| crystal | space group | functional | remark | result |
|---|---|---|---|---|
| chalcopyrite AISe | I-42d | DFT-PBEsol | - | conventional cell volume 436.9 Å³; number of atoms in the cell 16 |
| monoclinic Zr3Si3N8 | Pm | DFT-PBE | - | conventional cell volume (Z = 1) 190.9 Å³ |
| orthorhombic Hg3S2Se | Imm2 | HISS | - | conventional cell volume (Z = 2) 317.9 Å³; volume per atom 26.49 Å³ |
| PtAg | Pm-3m | DFT-PBEsol | - | conventional cell volume 31.57 Å³; number of formula units Z 1; volume per atom 15.78 Å³ |
| orthorhombic BaCaMg4Bi4 | Cmmm | DFT-r2SCAN | - | conventional cell volume 623.0 Å³; number of formula units Z 2; volume per atom 31.15 Å³ |
| cubic HfCoPdIn | P-43m | MACE-MPA-0 (machine-learned potential) | - | conventional cell volume 264.2 Å³; number of formula units Z 4; volume per atom 16.51 Å³ |
| monoclinic IrSnS | P2_1/c | r2SCAN+SOC | - | conventional cell volume 226.6 Å³; number of atoms in the cell 12; volume per atom 18.88 Å³ |
| Ta5C2N3 | R-3m | DFT-r2SCAN | - | conventional cell volume (hexagonal axes, 30 atoms) 326.3 Å³ |
| hexagonal lanthanum sesquioxide | P-3m1 | CHGNet 0.3.0 (machine-learned potential) | - | conventional cell volume (Z = 1) 83.46 Å³ |
| trigonal GaAlSeS | P3m1 | r2SCAN+D3(BJ) | - | conventional cell volume (4 atoms) 92.68 Å³ |
| Ti4VN5 | C2/m | DFT-PBEsol | - | conventional cell volume 182.4 Å³; number of atoms in the cell 20 |
| Co4Ni3Pt | Pmma | DFT-r2SCAN | - | conventional cell volume (Z = 2) 181.9 Å³ |
| triclinic Sc4As2O9 | P1 | r2SCANh | - | conventional cell volume (15 atoms) 211.1 Å³ |
| zinc-blende InP | F-43m | GFN1-xTB (tight binding) | - | conventional cell volume (Z = 4) 213.3 Å³; volume per atom 26.66 Å³ |
| beta1-NiZn | - | DFT-r2SCAN | - | conventional cell volume 23.12 Å³; number of atoms in the cell 2 |
| tetragonal PbGe13 | I-4m2 | PET-OMat-S (machine-learned potential) | - | conventional cell volume (Z = 2) 706.9 Å³; volume per atom 25.25 Å³ |
| tetragonal Ni2SeO | P4/mmm | PW91 | doubtful | conventional cell volume (4 atoms) 51.88 Å³ |
| hexagonal TiNi6Zn | P-6m2 | DFT-PBEsol | - | conventional cell volume (8 atoms) 88.89 Å³ |
| orthorhombic AlCr3S6 | Imm2 | DFT-r2SCAN | - | conventional cell volume 1481 Å³; number of atoms in the cell 80 |
| trigonal CaZn2Sb2 | P-3m1 | DFT-PBEsol | - | conventional cell volume 124.1 Å³; number of atoms in the cell 5; volume per atom 24.82 Å³ |
| rhombohedral Ca2Pd3Ge | R-3m | DFT-PBEsol | - | conventional cell volume (hexagonal axes) 328.3 Å³; number of formula units Z 3; volume per atom 18.24 Å³ |
| orthorhombic PbSi7 | Cmm2 | GFN1-xTB (tight binding) | - | conventional cell volume 406.3 Å³; number of formula units Z 2 |
| orthorhombic Al3BP3As | Pmm2 | DFT-PBEsol | - | conventional cell volume (Z = 1) 147.9 Å³ |
| InGa3Al4P8 | R3m | DFT-PBEsol | - | conventional cell volume (hexagonal axes) 1004 Å³; number of atoms in the cell 48 |